DFT results

crystal	space group	method	calculated band gap on the k-point mesh, which may exceed the true gap (0 if below 0.1 eV) [eV]
europium gallium tin antimonide (Eu<sub>3</sub>GaSn<sub>2</sub>Sb)	Cmce	PBE+U	0.00